First-principles data

Formula	Case	Functional	Remark	Result
amorphous CaMgSi2O6	Cu on Mg's site, mean over sites, Fermi level at the valence band's top, against fcc Cu and hcp Mg	r2SCAN	the same calculation in HSE06 failed its lab check; a learned potential made the glass	formation energy of the +1 charge state 4.86 eV; formation energy of the 0 charge state 4.73 eV; formation energy of the -1 charge state 6.94 eV
silicon-oxygen glass (33.3 at.% Si and 66.7 at.% O)	bromine atom occupying an oxygen site (Br_{O}), site-averaged, EF at the VBM, chemical potentials from solid Br2 and O2 molecules	r2SCAN	the same calculation in HSE06 failed its lab check; a learned potential made the glass	formation energy of the +1 charge state 2.13 eV; formation energy of the 0 charge state 6.23 eV; formation energy of the -1 charge state 10.55 eV
amorphous Ga2O3	Ca on Ga's site, mean over sites, Fermi level at the valence band's top, against fcc Ca and α-Ga	r2SCAN	the same calculation in HSE06 failed its lab check; a learned potential made the glass	formation energy of the 0 charge state 0.05 eV; formation energy of the -1 charge state 0.41 eV
germanium-oxygen glass (33.3 at.% Ge and 66.7 at.% O)	phosphorus atom occupying a germanium site (P_{Ge}), site-averaged, EF at the VBM, relative to black P and elemental Ge	r2SCAN	the same calculation in HSE06 failed its lab check; a learned potential made the glass	formation energy of the +1 charge state -4.08 eV; formation energy of the 0 charge state -0.40 eV; formation energy of the -1 charge state 2.87 eV